DFT results

Y2S (P63mc) was studied in r²SCAN+SOC, where its electronic density of states near the Fermi level (within about 0.2 eV) equals 0.818 states/eV per atom.